Calculated properties

We ran r2SCAN+rVV10 on AgNbS₄Tl₂ [Fddd, No. 70] and found that its first-order pressure coefficient of the electronic gap is -104 meV/GPa, its computed band gap volume deformation potential is 2.61 eV, its computed hydrostatic deformation potential of the lowest direct gap (dE/d ln V) is 2.59 eV and its bulk modulus under hydrostatic loading is 25.1 GPa.
When IrGaAl4 [I41/amd] is calculated with r2SCAN, the imaginary part of the interband dielectric function at 3 eV is 19 and the imaginary part of the interband dielectric function at 5 eV is 7.9.
When F₄Sr [C2/m, No. 12] is calculated with r2SCAN shifted to the HSE06 gap, the computed excess of the optical onset over the energy gap is 0.02 eV, the direct absorption onset at α = 10 μm⁻¹ is 3.79 eV, the 589 nm absorption coefficient due to k-conserving transitions is 0.00 per μm and the limiting efficiency of a 0.5-micrometre-thick solar cell based on the direct absorption spectrum is 0.3 %.
When Ba₂EuO₈V₂ [R-3m, No. 166] is calculated with r2SCAN, the energy above hull (E_hull) is 37 meV atom⁻¹, the atomization energy per atom is 6.05 eV/atom and the crystallographic density D_x is 5.48 g/cm³.
We ran r2SCAN on Ca₄In₃Sn [P4/mmm, No. 123] and found that its unscreened intraband plasma energy is 5.67 eV, its lowest principal unscreened plasma frequency is 5.34 eV, its lowest plasmon energy is 11.49 eV, its Q_LSP (−ε′/ε″) at 633 nm is 1.1, its absorptance averaged over the solar spectrum in the opaque limit is 31 % and its visible light transmission (VLT) through a 10 nm film is 41 %.
When dhcp gold is calculated with r2SCAN, the intraband plasma frequency Ω_p is 9.0 eV, the rms electron speed at E_F is 1.41 ×10⁶ m/s, the total DOS at the Fermi level (both spins) is 0.27 per eV per atom, the λ_ep is 0.23, the transport electron-phonon coupling constant is 0.22 and the λ_tr-weighted median phonon energy is 8.5 meV. When Au (Fm-3m) is measured, the plasma energy is 9 eV (approximate, Drude plasma energy) and the electron–phonon coupling constant is 0.13 (femtosecond pump-probe reflectivity).
We ran r2SCAN on CuZn₃Zr₂ [Pmm2, No. 25] and found that its average volume per atom is 17 Å^3/atom.
When non-crystalline GeSbSeS (atomic ratio Ge:Sb:Se:S = 5:27:18:50) is calculated with r2SCAN+rVV10 (remark: a learned potential made the glass; its conductivities tend to be high), the Cahill-Watson-Pohl minimum thermal conductivity at T = 300 K is 0.32 W m⁻¹ K⁻¹, the κ_min (Cahill-Pohl, high-T limit) is 0.32 W m⁻¹ K⁻¹, the longitudinal sound speed c_L is 2.55 km s⁻¹ and the shear wave velocity is 1.40 km s⁻¹.
When AgRhF6 [P21/c] is calculated with r2SCAN, the bulk modulus B_0 is 28 GPa.
When Ca₂Pd₅ScZn₂ [P4/mbm, No. 127] is calculated with r2SCAN, the ρλ along the worst axis is 24.4 ×10⁻¹⁶ Ω m².
We ran r2SCAN+rVV10 with HSE06 band edges on the Fd-3m Bi₂Ir₂O₇ (111)/R-3m RbSmO₂ (0001) contact (remark: this method failed a lab check: a barrier's change between two metals on one substrate; 4f levels left out) and found that its electron barrier height is 4.20 eV and its hole barrier height is 0.68 eV.
We ran r2SCAN on Mg₂Zn [Fddd, No. 70] and found that its computed bandgap is 0.0 eV.